Q: What does PBEsol give for Co₄NbRh (F4̄3m)?
A: The volume is 12.0 Å³ per atom.

Q: What does HSE06 give for BeCd₄Te₆Zn (Cm)?
A: The volume is 31.7 Å³ per atom.